Computed values

## B3Ca4LiN6 (Im-3m)
Kwant, on bands from HSE06 with spin-orbit coupling results
remark: or less, for an indirect gap, without phonons
peak forward tunneling current density: -6 log₁₀ of A/cm²
tunnelling current at a reverse bias of 0.3 V: -6 log₁₀ of A/cm²